{"formula": "Pd3Te8", "sg": "R-3", "case": "(10-10) surface", "xc": "RPBE", "ΔE_OH* (RPBE) [eV]": 0.92, "ΔE_OOH* (RPBE) [eV]": 4.27, "ΔE_OH* − ΔE_OOH* calculated with RPBE [eV]": -3.354}